Computed values

Crystal  Space group  Method  Result
Cu₂HgSiTe₂S₂  Fmm2  HSE06  volume of the conventional unit cell 764.0 Å³; number of atoms in the cell 32
Mg₃La₄Co₂  P2/m  PBEsol  unit-cell volume (9 atoms) 232.4 Å³; volume per atom 25.82 Å³
Al₃SbTe₂  P3m1  r2SCAN+rVV10  unit cell volume 184.3 Å³; number of atoms in the cell 6
LuTaO₄  P4̄m2  PET-OMAD-S (machine-learned potential)  volume of the unit cell 66.53 Å³; number of atoms in the cell 6
Zn2GeO4  I-42d  rigid-ion Morse (force field)  volume of the conventional unit cell 337.3 Å³; number of atoms in the cell 28
LaYIn₂  Pmmm  r2SCAN  volume of the conventional unit cell 114.3 Å³; number of atoms in the cell 4
Cd₂Sn₂SSe₂Te  Pmm2  r2SCAN  unit cell volume 206.1 Å³; number of formula units Z 1
NiCr2Se4  C2/m  r2SCAN  volume of the conventional unit cell (14 atoms) 263.1 Å³; volume per atom 18.79 Å³